Calculated properties

| compound | space group | functional | result |
|---|---|---|---|
| Sn6Ge3PbSi2 | C2 | GGA-PBE | volume of the conventional unit cell 739.4 Å³; number of atoms in the cell 24 |
| Be1 Cd3 N2 O1 | P4/mmm, #123 | MS1 | volume of the conventional unit cell (Z = 1) 92.83 Å³ |
| Hf1 N4 Sc3 | I4/mmm, #139 | r²SCAN | volume of the conventional unit cell (Z = 2) 182.1 Å³ |
| Cd3 Mg1 Se1 Te3 | P3m1, #156 | GGA-PBEsol | volume of the conventional unit cell 259.3 Å³; number of atoms in the cell 8; volume per atom 32.41 Å³ |
| Ga1 O6 Sm3 | Cmc2₁, #36 | r2SCAN+rVV10 | volume of the conventional unit cell (Z = 4) 564.4 Å³; volume per atom 14.11 Å³ |
| Mo1 S5 Te1 V2 | P3m1, #156 | rVV10 | volume of the conventional unit cell (9 atoms) 173.7 Å³; volume per atom 19.30 Å³ |
| As4 Cd2 Ge1 Sn1 | I4̄2m, #121 | MS1 | volume of the conventional unit cell 431.2 Å³; number of atoms in the cell 16 |
| dititanium carbide | I4₁/amd, #141 | CHGNet 0.3.0 (machine-learned potential) | volume of the conventional unit cell (Z = 4) 159.3 Å³; volume per atom 13.27 Å³ |
| ordered In₀.₂Ga₀.₈N | R3m, #160 | GGA-PBE | volume of the conventional unit cell (hexagonal axes) 378.1 Å³; number of atoms in the cell 30 |
| ZnAlSbTe | R3m | r²SCAN | volume of the conventional unit cell (hexagonal axes) 348.4 Å³; number of atoms in the cell 12 |
| O2 P3 S3 | I4/mmm, #139 | r2SCAN+D3(BJ) | volume of the conventional unit cell (Z = 4) 453.9 Å³ |
| ordered AlAs₀.₅P₀.₅ | P4̄m2, #115 | PET-MAD-S 1.6 (machine-learned potential) | volume of the conventional unit cell (4 atoms) 86.80 Å³ |
| C1 Th2 | Pmmn, #59 | r²SCAN | volume of the conventional unit cell (12 atoms) 288.4 Å³; volume per atom 24.03 Å³ |
| K1 O1 Rb1 | P4/nmm, #129 | LDA | volume of the conventional unit cell (6 atoms) 127.9 Å³; volume per atom 21.31 Å³ |
| C1 Ge1 Si4 | Cm, #8 | PET-OMat-S (machine-learned potential) | volume of the conventional unit cell 203.9 Å³; number of atoms in the cell 12; volume per atom 16.99 Å³ |
| Co1 Nb3 | Pm3̄n, #223 | r²SCAN | volume of the conventional unit cell (8 atoms) 129.2 Å³ |